| formula | space group | theory | remark | result |
|---|---|---|---|---|
| Cu2TlInTe4 | #5 | GGA-PBEsol | - | cell volume V (16 atoms) 482.5 Å³ |
| CoPt2Fe | Pmmm | GGA-PBE | - | cell volume V (4 atoms) 55.10 Å³ |
| wurtzite CdSe | P63mc | SevenNet-l3i5 (machine-learned potential) | - | cell volume V (4 atoms) 119.9 Å³ |
| BaSr3O8 | #69 | SevenNet-l3i5 (machine-learned potential) | - | cell volume V (48 atoms) 780.2 Å³ |
| C21H12OSe2 | #13 | MACE-MPA-0+D3(BJ) (machine-learned potential) | doubtful: it relaxed to a cell whose proportions differ from the given one's by over 8% | cell volume V (72 atoms) 819.4 Å³; volume per atom 11.38 Å³ |
| Ge2SnN4 | #6 | PET-OMAD-S (machine-learned potential) | - | cell volume V 189.5 Å³; number of formula units Z 2 |
| NbW3Co4Ge4 | #6 | SevenNet-0 (machine-learned potential) | - | cell volume V 165.5 Å³; number of formula units Z 1 |
| Cs4KRb3Cd8Sb4As4 | P1 | r²SCAN | - | cell volume V (24 atoms) 800.7 Å³ |
| β-ZrI2 | - | r2SCAN+rVV10 | - | cell volume V 387.9 Å³; number of formula units Z 4; volume per atom 32.32 Å³ |
| Ca2HfSe4 | #11 | HSE06 | - | cell volume V (14 atoms) 400.9 Å³; volume per atom 28.64 Å³ |
| FeAsTe | P21/c | N12 | - | cell volume V 202.0 Å³; number of formula units Z 4 |
| Au2Sb | #129 | PET-OMat-S (machine-learned potential) | - | cell volume V 127.7 Å³; number of formula units Z 2 |